First-principles data

r2SCAN meta-GGA run on α-quartz SiO2, Zn_i migration, net charge 0 (remark: this method missed its lab check) finished: migration barrier along [0 0 1] = 0.10 eV
HSE06 hybrid DFT run on Sc2O3 [Ia-3], Pt migration by the interstitial mechanism, bixbyite, charge +2 finished: three-dimensional migration energy = 1.28 eV
CCSD(T) embedded in RPA+ run on anatase TiO2, Zn_i migration, doubly positive (remark: this method missed its lab check) finished: three-dimensional diffusion barrier = 0.68 eV
HSE06 hybrid DFT run on Si, As_i migration, singly positive (remark: In r2SCAN a form with the displaced host atom further from the guest, or the host further rearranged, lies up to 0.1 eV below the lowest compact form) finished: three-dimensional migration energy = 0.11 eV